First-principles data

K6O2S in P-31m by SevenNet-l3i5 (machine-learned potential) -> cell volume V 272.7 Å³, number of formula units Z 1
AlGa3N4 in Pmm2 by GFN1-xTB (tight binding) -> cell volume V 102.1 Å³, number of atoms in the cell 8
BiF6Sb in Amm2 by r2SCAN -> cell volume V 222.6 Å³, number of atoms in the cell 16
BaRh2Sn2 in I4/mmm by SevenNet-l3i5 (machine-learned potential) -> cell volume V (Z = 2) 248.6 Å³